Computed values

lanthanum platinum indium germanide (La$_3$PtIn$_3$Ge$_2$) (space group P-62m, hexagonal) was studied in r2SCAN meta-GGA, where its energy above hull equals 0.0 meV/atom, its cohesive energy equals 4.50 eV/atom, its states at Fermi level equals 0.46 per eV per atom, its unenhanced Sommerfeld coefficient equals 9.72 mJ/(mol K²), its density equals 8.15 g/cm³ and its formation energy with spin-orbit coupling equals -0.893 eV/atom. Within r2SCAN meta-GGA, the Pd-Cu-Be compound Pd$_3$CuBe$_2$ (space group P4/mmm, tetragonal) is found to have an energy above hull of 0.0 meV/atom, a cohesive energy of 4.43 eV/atom, a states at Fermi level of 0.23 per eV per atom, an unenhanced Sommerfeld coefficient of 3.24 mJ/(mol K²) and a density of 9.39 g/cm³. Within r2SCAN meta-GGA, calcium zirconium phosphide (CaZrP$_2$) (space group R-3m, rhombohedral) is found to have an energy above hull of 0.0 meV/atom, a cohesive energy of 5.12 eV/atom, a states at Fermi level of 0.11 per eV per atom, an unenhanced Sommerfeld coefficient of 1.04 mJ/(mol K²) and a density of 3.77 g/cm³. Within r2SCAN meta-GGA, ordered Ta$_{0.4}$Nb$_{0.6}$ (space group C2/m, monoclinic) is found to have an energy above hull of 0.0 meV/atom, a cohesive energy of 7.05 eV/atom, a states at Fermi level of 1.24 per eV per atom, an unenhanced Sommerfeld coefficient of 2.92 mJ/(mol K²), a density of 11.8 g/cm³ and a formation energy with spin-orbit coupling of -0.008 eV/atom. In experiments on Ta0.4Nb0.6 (alloy, Im-3m), the Sommerfeld coefficient is 6.7 mJ/(mol K²). Within r2SCAN meta-GGA, Zr2Fe3Rh (space group P63/mmc) is found to have an energy above hull of 71 meV/atom, a cohesive energy of 5.46 eV/atom, a states at Fermi level of 0.76 per eV per atom, an unenhanced Sommerfeld coefficient of 10.68 mJ/(mol K²) and a density of 8.23 g/cm³. the Y-Bi compound Y$_7$Bi$_4$ (space group C2/m, monoclinic) was studied in r2SCAN+rVV10, where its energy above hull equals 41 meV/atom, its cohesive energy equals 4.51 eV/atom, its states at Fermi level equals 0.65 per eV per atom, its unenhanced Sommerfeld coefficient equals 16.7 mJ/(mol K²), its density equals 7.30 g/cm³ and its formation energy with spin-orbit coupling equals -0.796 eV/atom. Within r2SCAN meta-GGA, the Ta-W-Mo compound TaW$_2$Mo (space group Immm, orthorhombic) is found to have an energy above hull of 6 meV/atom, a cohesive energy of 7.50 eV/atom, a states at Fermi level of 0.38 per eV per atom, an unenhanced Sommerfeld coefficient of 3.60 mJ/(mol K²), a density of 16.46 g/cm³ and a formation energy with spin-orbit coupling of -0.119 eV/atom. Within r2SCAN meta-GGA, the Mg-Ag-Al compound Mg$_2$AgAl$_2$ (space group C2/m, monoclinic) is found to have an energy above hull of 86 meV/atom, a cohesive energy of 2.72 eV/atom, a states at Fermi level of 0.30 per eV per atom, an unenhanced Sommerfeld coefficient of 3.55 mJ/(mol K²) and a density of 3.78 g/cm³. the Sc-Mg-Cu-Ga compound ScMgCu$_4$Ga$_2$ (space group P4/mmm, tetragonal) was studied in r2SCAN meta-GGA, where its energy above hull equals 80 meV/atom, its cohesive energy equals 3.62 eV/atom, its states at Fermi level equals 0.26 per eV per atom, its unenhanced Sommerfeld coefficient equals 4.96 mJ/(mol K²) and its density equals 6.79 g/cm³. Within r2SCAN meta-GGA, Sc5As4Se (space group I4/m) is found to have an energy above hull of 0.0 meV/atom, a cohesive energy of 5.10 eV/atom, a states at Fermi level of 0.21 per eV per atom, an unenhanced Sommerfeld coefficient of 5.0 mJ/(mol K²) and a density of 4.89 g/cm³. Within r2SCAN meta-GGA, magnesium nickel iridium boride (Mg$_3$Ni$_2$Ir$_3$B) (space group P-62m, hexagonal) is found to have an energy above hull of 110 meV/atom, a cohesive energy of 4.97 eV/atom, a states at Fermi level of 0.57 per eV per atom, an unenhanced Sommerfeld coefficient of 12.15 mJ/(mol K²), a density of 11.03 g/cm³ and a formation energy with spin-orbit coupling of -0.293 eV/atom. the La-Zn-Al compound La$_6$Zn$_5$Al (space group Cmmm, orthorhombic) was studied in r2SCAN meta-GGA, where its energy above hull equals 16 meV/atom, its cohesive energy equals 3.21 eV/atom, its states at Fermi level equals 1.00 per eV per atom, its unenhanced Sommerfeld coefficient equals 28.4 mJ/(mol K²) and its density equals 6.16 g/cm³.